First-principles data

Compound	Space group	Case	Method	Result
monoclinic IrPd3Zr4	Pm, #6	-	r²SCAN	shear modulus 37.1 GPa; Young's modulus 103 GPa; Poisson ratio 0.39; density 9.64 g/cm³; hydrostatic bulk modulus 147 GPa; universal anisotropy index 1.2
rhombohedral CrO6OsSr2	R-3, #148	at 600 K	r2SCAN+U	lattice thermal conductivity within one 100 nm grain (a) 1.9 W/(m K); lattice thermal conductivity within one 100 nm grain (b) 1.9 W/(m K); lattice thermal conductivity within one 100 nm grain (c) 2.0 W/(m K)